Ni5V2O8 (Immm) by r2SCAN+U => magnetic moment 6.0 μB per formula unit
blue vitriol (CuSO$_4$·5H$_2$O) by optB88-vdW => total magnetic moment 1.00 μB/formula unit
Mn1 Se5 Zn4 (R3m) by r²SCAN => total spin moment 0.00 μB/formula unit
Co6 P6 Ti2 Zr1 (Fmmm) by r²SCAN (remark: another spin order may be lower) => total magnetic moment per formula unit 4.00 μB
MnFeCoGe (F-43m) by optB88-vdW => total spin moment per formula unit 4.01 μB
Br6 I3 Mo2 Rb3 (Cm) by r2SCAN+rVV10 => magnetic moment 0.00 μB/formula unit
Co2 Nb1 (C2/m) by GGA-PBEsol => total spin moment 0.11 μB/formula unit
Y2W2O7 (R3m) by r²SCAN => total magnetic moment 0.00 μB/formula unit